First-principles data

1. rhombohedral Bi3Te4 [R-3m, No. 166], 2D sheet, 2 layers thick: rev-vdW-DF2 (remark: doubtful) density of states within about 0.2 eV of the Fermi level 0.433 states/eV per atom
2. monoclinic Ba2ClN2 [C2/c, No. 15]: PBEsol density of states within about 0.2 eV of the Fermi level 0.455 states/eV per atom
3. tetragonal RhV2W [P4/mmm, No. 123]: PBEsol density of states within about 0.2 eV of the Fermi level 1.038 states/eV per atom, shear modulus (Hill average) 92.51 GPa, Young's modulus (Hill average) 247.5 GPa, elastic constant C11 367.9 GPa, elastic constant C12 225.7 GPa, elastic constant C13 175.6 GPa
4. trigonal Fe2Ga3 [P-3m1, No. 164]: PBEsol density of states within about 0.2 eV of the Fermi level 0.708 states/eV per atom, spin polarisation near the Fermi level -57.91 %, shear modulus (Hill average) 61.15 GPa, Young's modulus (Hill average) 157.3 GPa, elastic constant C11 205.9 GPa, elastic constant C12 108.7 GPa
5. bct Sn [I4/mmm], (101) surface, 10.3 Å film: WC (remark: doubtful) density of states within about 0.2 eV of the Fermi level 0.551 states/eV per atom
6. cubic AgAuCaIn [F-43m, No. 216], (1 1 0) surface plane, 4.9 Å thick: r²SCAN+rVV10 density of states within about 0.2 eV of the Fermi level 0.515 states/eV per atom
7. trigonal P2Pt2SrY [P-3m1, No. 164], (11-20) surface plane, 6.1 Å thick: HSE06 density of states within about 0.2 eV of the Fermi level 0.521 states/eV per atom
8. tetragonal CrN3Ti2 [I4/mmm, No. 139]: PBEsol density of states within about 0.2 eV of the Fermi level 0.348 states/eV per atom, spin polarisation near the Fermi level -14.35 %, shear modulus (Hill average) 175.3 GPa, Young's modulus (Hill average) 437.4 GPa, elastic constant C11 538.0 GPa, elastic constant C12 202.7 GPa
9. Ag3In2 [P-3m1]: LAK density of states within about 0.2 eV of the Fermi level 0.250 states/eV per atom
10. trigonal Al2Ir3Mn [P-3m1, No. 164], at 5 GPa: PBEsol density of states within about 0.2 eV of the Fermi level 0.350 states/eV per atom, spin polarisation near the Fermi level 90.77 %, largest spin moment on one atom 3.345 μB, magnetocrystalline anisotropy (positive for an easy axis) 0.290 meV/atom, magnetocrystalline anisotropy per volume (positive for an easy axis) 3.530 MJ/m³, orbital moment of the most magnetic element 0.078 μB
11. ZrCoNiCu [Pmmm], on the lattice of TiCoNiCu: PBEsol density of states within about 0.2 eV of the Fermi level 0.189 states/eV per atom, mean Fermi velocity 3.930 10⁵ m/s, shear modulus (Hill average) 120.7 GPa, Young's modulus (Hill average) 318.8 GPa, largest spin moment on one atom 0.000 μB, Poisson's ratio (Hill average) 0.320
12. orthorhombic As2MoTi [Pmc21, No. 26], -1% strain applied along the [001] axis: PBEsol density of states within about 0.2 eV of the Fermi level 0.421 states/eV per atom, energy relative to the unstrained cell 1.004 meV/atom, uniaxial stress, positive in tension -1.825 GPa
13. orthorhombic AlBi2Ga2P [Imm2, No. 44]: r2SCAN density of states within about 0.2 eV of the Fermi level 0.026 states/eV per atom
14. Au2SnBi [P-6m2]: PBEsol density of states within about 0.2 eV of the Fermi level 0.452 states/eV per atom, shear modulus (Hill average) 21.17 GPa, Young's modulus (Hill average) 58.87 GPa, elastic constant C11 108.6 GPa, elastic constant C12 82.14 GPa, elastic constant C13 68.26 GPa
15. tetragonal GaPd5Zr [P4/mmm, No. 123], +2% strain applied along the [001] axis: r2SCAN density of states within about 0.2 eV of the Fermi level 0.163 states/eV per atom, energy relative to the unstrained cell 2.150 meV/atom, uniaxial stress, positive in tension 2.207 GPa
16. orthorhombic La2OsRhSi4 [Amm2, No. 38]: AM05 density of states within about 0.2 eV of the Fermi level 0.451 states/eV per atom
17. rhombohedral Al4CoPt3 [R3, No. 146]: LDA density of states within about 0.2 eV of the Fermi level 0.605 states/eV per atom
18. SbSe2 [R-3m]: OFR2 density of states within about 0.2 eV of the Fermi level 0.647 states/eV per atom
19. tetragonal AlCu4Ti5 [P4/mmm, No. 123]: r²SCAN+rVV10 density of states within about 0.2 eV of the Fermi level 1.161 states/eV per atom
20. A15 V3Pd [Pm-3n], +1.5% uniaxial strain along [111]: WC density of states within about 0.2 eV of the Fermi level 1.616 states/eV per atom
21. Ru2PtAl3 [P4/mmm]: r2SCAN density of states within about 0.2 eV of the Fermi level 0.426 states/eV per atom, shear modulus (Hill average) 107.7 GPa, Young's modulus (Hill average) 277.4 GPa, elastic constant C11 327.4 GPa, elastic constant C12 179.5 GPa, elastic constant C13 141.8 GPa
22. trigonal C3Ti4V2 [P31m, No. 157]: mBEEF density of states within about 0.2 eV of the Fermi level 0.987 states/eV per atom
23. orthorhombic GeP4SnTl2 [Fmm2, No. 42]: LAK density of states within about 0.2 eV of the Fermi level 0.185 states/eV per atom
24. tetragonal CaCu3Sc2 [P4/mmm, No. 123]: HSE12s density of states within about 0.2 eV of the Fermi level 0.678 states/eV per atom